Compound & Space group & Case & Method & Remark & Result \\
\hline
Nb5Ge3 & P4mm & - & r2SCAN & - & Wulff-averaged surface energy 1.35 J/m2; area fraction of the dominant facet family in the Wulff shape 50 %; particle flatness (Wulff model) 2; elongation of the Wulff shape 1; Wulff shape sphericity Ψ 0.80; E_f of a 5 nm nanoparticle -0.067 eV/atom \\
NbOCl2 & C2/m & - & r2SCAN+rVV10 & - & E_exf per unit area 14.3 meV Å⁻²; E_exfol/atom 46 meV atom⁻¹; monolayer ionization energy 6.36 eV; electron affinity EEA of the free-standing monolayer 5.38 eV \\
melt-quenched amorphous 22In2O3–43.9ZnO–34.1SnO2 (mol%) & - & - & r2SCAN+rVV10 & a learned potential made the glass & density ρ 6.39 g/cc \\
LaPd4Ga6 & P-6m2 & - & r2SCAN & - & width of the hyperbolic region 0.00 eV; interband ε2 averaged over 800–2500 nm 53 \\
Na3MnSiO4(BO3) & P21/m & - & r2SCAN+U & - & O 2p orbital occupancy per atom 5.1; mean energy of the filled oxygen 2p states measured from the valence band edge -2.40 eV \\
TbCo9Si4 & I4/mcm & - & r2SCAN & - & imaginary part of the interband dielectric function at 3 eV 12; imaginary part of the interband dielectric function at 5 eV 9.1 \\
Ag3Fe(AsO4)2 & C2/m & - & r2SCAN+U & - & formation enthalpy -1.13 eV/atom \\
ordered Ga0.375Al0.625Sb0.875As0.125 & R3m & - & mBEEF & doubtful: it includes the strain energy of another functional's geometry & formation enthalpy -0.28 eV/atom \\
FePt2Cu2 & C2/m & - & r2SCAN & - & resistivity–mean free path product along the worst axis 12.9 ×10⁻¹⁶ Ω m²; transport spin polarization 48 % \\
ScRu3Sn2 & P-3m1 & - & r2SCAN & - & shear modulus G 102 GPa; Young's modulus 260 GPa; Poisson ratio 0.27; density ρ 9.97 g/cc; bulk modulus 190 GPa; AU 0.02 \\
Sc6CuGaC2 & Fm-3m & - & r2SCAN & the magnetic order is undecided & largest local moment 0.15 μ_B; saturation magnetisation μ_0M_s 0.13 T; absolute value of the spin polarization at EF 79 % \\
ScF3 & P63/mmc & - & r2SCAN & - & calculated VBM–CBM gap 5.44 eV \\
monoclinic CoGe & - & - & BEEF-vdW & - & V/N 13.5 Å³ per atom \\
inverse spinel CuGa2O4 & Imma & - & r2SCAN & - & elastic modulus c44 95.7 GPa; elastic modulus c55 90.7 GPa; elastic modulus c66 53.9 GPa \\
CsCeP4O12 & P21 & - & r2SCAN+U & - & Cs 5p orbital occupancy per atom 6.0; mean energy of the filled cesium 5p states measured from the valence band edge -8.50 eV; Ce 5d orbital occupancy per atom 1.0; mean energy of the filled cerium 5d states measured from the valence band edge -6.30 eV; Ce 4f orbital occupancy per atom 1.2; mean energy of the filled cerium 4f states measured from the valence band edge -0.21 eV \\
SnTe5 & C2/m & - & r2SCAN+rVV10 & - & mean Sn Bader volume 21.1 Å3; mean Te Bader volume 35.5 Å3 \\
K2CuHCl6 & P21/c & - & r2SCAN+rVV10 shifted to the HSE06 gap & - & calculated optical absorption onset relative to Eg 0.13 eV; E_onset (direct absorption, α = 10/μm) 2.24 eV; direct optical absorption coefficient α at λ = 589 nm 1.4 per μm; photovoltaic efficiency limit of a 0.5 μm film from direct optical transitions 19.9 % \\
Ca2ThS4 & Cmmm & - & r2SCAN & - & largest Th–ligand distance in the first coordination shell 2.783 Å \\
La2MnPt4Si3 & P-4m2 & - & r2SCAN & - & density of states at the Fermi level 0.44 per eV per atom \\
CaLaPdCu & Amm2 & - & SevenNet-0 (machine-learned potential) & - & lowest zone-center optical phonon frequency (negative if imaginary) 58.55 cm-1 \\
RhPS & P213 & (100) surface & r2SCAN+rVV10 & - & E_surf 1.61 J/m2 \\
Ca3La3Pt4 & Amm2 & - & r2SCAN & - & La 5d orbital occupancy per atom 2.3; occupied La 5d band center relative to the Fermi level -2.55 eV; La 4f orbital occupancy per atom 0.2; occupied La 4f band center relative to the Fermi level -2.47 eV; Pt 5d orbital occupancy per atom 9.2; occupied Pt 5d band center relative to the Fermi level -3.28 eV \\
L10 PdPt & P4/mmm & - & HSE06 & - & calculated VBM–CBM gap 0.00 eV \\
La2Ti2SiO9 & C2/m & Sn substituting for Ti (site 1 of 2), 1 in 4 & r2SCAN & - & a 17.05 Å; cell length b 5.839 Å; c 7.676 Å; average nearest-neighbor distance at the 6-coordinate dopant site 2.036 Å; ΔV/V (per-atom volumes) 1.866 % \\